Within r2SCAN, rhombohedral Sc4Pd2Ag (space group R-3m, no. 166) is found to have a formation energy of -0.54 eV per atom.
monoclinic MoOI2 (space group C2/m, no. 12) was studied in r²SCAN+U+rVV10, where its states at the Fermi level equals 0.12 per eV per atom.
Within r2SCAN, tetragonal MnRuAl2 (space group P4/mmm, no. 123) is found to have a bulk modulus of 165 GPa.
Fm-3m Al(111) on R3m MoS2(0001) was studied in r²SCAN+rVV10, where its shortest distance across equals 2.80 Å and its interface dipole equals -0.670 eV.